Calculated properties

compound	symmetry	method	cell volume [Å³]	number of atoms in the cell	volume per atom [Å³]
Cs₂PdF₆	P3̄m1	DFT (LDA)	143.5	9	15.94